{"formula": "Sr5V3Ni2O15", "sg": "P-3m1", "xc": "PBE+U", "unit cell volume (Z = 1) [Å³]": 306.8}
{"formula": "trigonal TiNiB₆N₆F₆", "sg": "P312", "xc": "r2SCAN+rVV10", "unit cell volume [Å³]": 1212, "number of formula units Z": 6}
{"formula": "tetragonal Bi₂Sr₄S", "sg": "I4/mmm", "xc": "r2SCAN+rVV10", "unit cell volume [Å³]": 524.4, "number of formula units Z": 2}
{"formula": "Ti6Mn3TlCd2", "sg": "Cmmm", "xc": "DFT (PBEsol)", "unit cell volume (24 atoms) [Å³]": 373.5}
{"formula": "orthorhombic AlIn₂Sb₃", "sg": "Imm2", "xc": "AM05", "unit cell volume (Z = 2) [Å³]": 397.7}
{"formula": "tetragonal copper manganese arsenide", "sg": "P4/nmm", "xc": "DFT (r2SCAN)", "unit cell volume [Å³]": 98.88, "number of atoms in the cell": 6}
{"formula": "CdHgSeTe", "sg": "Pmm2", "xc": "PW91", "unit cell volume [Å³]": 132.3, "number of atoms in the cell": 4, "volume per atom [Å³]": 33.07}
{"formula": "Hf3SnSe8", "sg": "P2", "xc": "DFT (PBEsol)", "unit cell volume [Å³]": 296.1, "number of formula units Z": 1}
{"formula": "trigonal SnSi₃C₄", "sg": "P3m1", "xc": "GFN1-xTB (tight binding)", "unit cell volume [Å³]": 93.97, "number of formula units Z": 1}
{"formula": "GeNb2GaSb2", "sg": "P-4m2", "xc": "PET-OMat-S (machine-learned potential)", "unit cell volume [Å³]": 116.9, "number of atoms in the cell": 6, "volume per atom [Å³]": 19.49}
{"formula": "Mg2CdZn2O5", "sg": "R3m", "xc": "DFT-LDA", "unit cell volume (hexagonal axes) [Å³]": 371.4, "number of atoms in the cell": 30, "volume per atom [Å³]": 12.38}
{"formula": "cubic platinum", "sg": "Fm3̄m", "xc": "DFT (PBE)", "unit cell volume [Å³]": 62.47, "number of atoms in the cell": 4}
{"formula": "orthorhombic PtCoO₃", "sg": "Cmmm", "xc": "DFT (PBEsol)", "unit cell volume (Z = 4) [Å³]": 207.7}
{"formula": "cubic ZnIrTiSc", "sg": "F4̄3m", "xc": "DFT (r2SCAN)", "unit cell volume [Å³]": 258.7, "number of atoms in the cell": 16}
{"formula": "tetragonal BiScCd", "sg": "P4/nmm", "xc": "vdW-DF2", "unit cell volume [Å³]": 178.3, "number of atoms in the cell": 6}
{"formula": "monoclinic Os₂Si", "sg": "C2/m", "xc": "DFT (r2SCAN)", "unit cell volume [Å³]": 163.7, "number of atoms in the cell": 12}
{"formula": "tetragonal MgLa₃N", "sg": "P4/mmm", "xc": "DFT (r2SCAN)", "unit cell volume [Å³]": 135.2, "number of atoms in the cell": 5, "volume per atom [Å³]": 27.04}
{"formula": "Nb7Mo", "sg": "P4/mmm", "xc": "DFT (r2SCAN)", "unit cell volume [Å³]": 141.3, "number of formula units Z": 1}
{"formula": "rhombohedral IGZO", "sg": "R3m", "xc": "CHGNet 0.3.0 (machine-learned potential)", "unit cell volume (hexagonal axes) [Å³]": 255.6, "number of atoms in the cell": 21}
{"formula": "cubic niobium nitride", "sg": "Fm3̄m", "xc": "PBE+rVV10L", "unit cell volume (8 atoms) [Å³]": 87.72}
{"formula": "cubic SbTe", "sg": "Fm3̄m", "xc": "r2SCAN+rVV10", "unit cell volume [Å³]": 246.1, "number of atoms in the cell": 8, "volume per atom [Å³]": 30.76}
{"formula": "Cs3AcF6", "sg": "P21/c", "xc": "DFT (r2SCAN)", "unit cell volume [Å³]": 526.8, "number of formula units Z": 2, "volume per atom [Å³]": 26.34}
{"formula": "orthorhombic Zn₂IrCa₃", "sg": "Pnma", "xc": "DFT (r2SCAN)", "unit cell volume (Z = 4) [Å³]": 612.2}
{"formula": "CsCl-type PdLi", "sg": "Pm-3m", "xc": "DFT (r2SCAN)", "unit cell volume [Å³]": 26.21, "number of formula units Z": 1, "volume per atom [Å³]": 13.10}